DFT results

Q: What does DFT (r2SCAN) give for B2LaOs2 (#70)?
A: The e-ph coupling constant is 0.299 and the conduction-electron mean free path at 300 K is 7.320 nm.

Q: What does DFT (r2SCAN) give for ZrTaTi2Si4 (Pm)?
A: The e-ph coupling constant is 0.410 and the conduction-electron mean free path at 300 K is 5.824 nm.

Q: What does DFT (PBEsol) give for Cd2LaMg (#225)?
A: The e-ph coupling constant is 0.324 and the conduction-electron mean free path at 300 K is 9.336 nm.

Task: estimate the DFT (r2SCAN) result for CuMo3 (#71) (on the lattice of Mo3Ag).
Answer: e-ph coupling constant 0.844 and conduction-electron mean free path at 300 K 2.943 nm

Task: estimate the DFT (r2SCAN) result for GeTaTi2 (#225) (on the lattice of Ti2TaSn).
Answer: e-ph coupling constant 0.533 and conduction-electron mean free path at 300 K 2.727 nm